formula	space group	case	functional	remark	result
CsOsTeO6	Imma	-	DFT (r2SCAN)	-	density-of-states mass of conduction electrons 1.1 mₑ; CB effective density of states at 300 K 2.9e+19 cm^-3; energy of the next same-spin conduction band above the lowest conduction band 0.39 eV; effective hole mass 4.2 mₑ; m*_DOS,h 7.6 mₑ; VB effective density of states at 300 K 5.3e+20 cm^-3
ZrTa2N	P4/nmm	-	PBEsol + SOC	-	energy below which phonons contribute half of the electrical resistivity at 77 K 13 meV
ScAgS2	P-3m1	-	BEEF-vdW	-	lowest optical phonon frequency at Γ (imaginary shown as negative) 29.01 cm^-1
ordered Ta1.5Nb2.5Pt	Amm2	-	DFT (r2SCAN)	-	N(E) within ~0.4 eV of E_F 0.994 states/eV per atom; largest normal-mode wavenumber at the simulation cell's Brillouin-zone center 225.7 cm^-1; ΔH_mix relative to Nb4Pt (Fmmm) and Ta4Pt (Fmmm) 3.237 meV per atom
NiAs-type CrTe	P63/mmc	-	DFT (LDA)	-	E_f 0.2 eV atom⁻¹
SrAgZn2Al	Imm2	-	DFT (r2SCAN)	-	cell volume per atom 21 A^3/atom
KV2S2O	P4/mmm	-	MACE-MPA-0 (machine-learned potential)	-	shear modulus (VRH average) 14.51 GPa; E_Hill 39.44 GPa; largest normal-mode wavenumber at the simulation cell's Brillouin-zone center 456.5 cm^-1; ν_H 0.359
YCu2O4	I41/a	-	DFT (r2SCAN)	-	splitting between the top valence band and the next same-spin band 0.85 eV
C8H2Br4S2	C2/c	-	r²SCAN+rVV10	-	E_f 0.2 eV atom⁻¹
Mg2Al4Si5O18	Cccm	-	hybrid DFT (HSE06)	-	computed direct band gap 6.72 eV; computed E_g^SOC 6.72 eV
Zn3S2Se	P63mc	-	WC	doubtful: it includes the strain energy of another functional's geometry	E_f -0.7 eV atom⁻¹
RbHg2InBr8	P-1	-	r²SCAN+rVV10	-	E_f -0.9 eV atom⁻¹
K3Ir2H9	P63/mmc	-	DFT (r2SCAN)	-	Bader volume averaged over K sites 21.7 Å3; Bader volume averaged over Ir sites 21.5 Å3; Bader volume averaged over H sites 10.0 Å3
SrN6(011) [Fddd]/indium oxyfluoride (101) [Fddd] stack	-	-	r²SCAN+rVV10 with HSE06 band edges	-	VBM of SrN6 relative to InOF 1.19 eV; CBM of SrN6 relative to InOF 2.96 eV
Cd6Se5Te	P3m1	-	DFT (PBEsol)	without LO-TO splitting	ω_max(Γ) 194 cm^-1
(NH4)2BeF4	Pnma	-	r²SCAN+rVV10	-	occupation n_2p per N atom 4.2; barycentre of the filled part of the N 2p band referenced to the valence band edge E_v -5.19 eV; occupation n_1s per H atom 0.4; barycentre of the filled part of the H 1s band referenced to the valence band edge E_v -5.28 eV; occupation n_2p per F atom 5.7; barycentre of the filled part of the F 2p band referenced to the valence band edge E_v -1.03 eV
Mg5AgIn6	Immm	-	DFT (r2SCAN)	-	nearest-neighbour Mg–In distance 3.07 Å; nearest-neighbour Mg–Ag distance 3.08 Å
ZrCoBi(110) [F-43m]/lithium selenide (110) [Fm-3m] stack	-	-	r²SCAN+rVV10 with HSE06 band edges	-	VBM of ZrCoBi relative to Li2Se 2.75 eV; CBM of ZrCoBi relative to Li2Se 0.37 eV
La4ZrN5	I4	-	DFT (PBEsol)	-	E_f -1.5 eV atom⁻¹
Cs4TlI5	I4	-	DFT (r2SCAN)	-	largest normal-mode wavenumber at the simulation cell's Brillouin-zone center 71.90 cm^-1
MgCuP	Pnma	P(i) center	hybrid DFT (HSE06)	-	acceptor ionization energy (0/-1) 0.01 eV; (0/-1) acceptor level below the conduction band 0.48 eV
Sr2MgPt3Al4	P-4m2	-	DFT (r2SCAN)	-	Fermi-level DOS projected onto Sr 4d orbitals (per eV per Sr atom) 0.62; Fermi-level DOS projected onto Pt 5d orbitals (per eV per Pt atom) 0.28; Fermi-level DOS projected onto Al 3p orbitals (per eV per Al atom) 0.73
6H-SiC	P63mc	interstitial H	hybrid DFT (HSE06)	-	(+1/-1) transition level above the valence band 1.80 eV; (+1/-1) transition level below the conduction band 1.12 eV
Na2TiF6	P-31m	V(F)^{0} center, simulation box of 27 atoms	DFT (LDA)	-	net spin magnetisation per cell 1 μ_B; largest local spin magnetic moment μ_spin 0.504 μ_B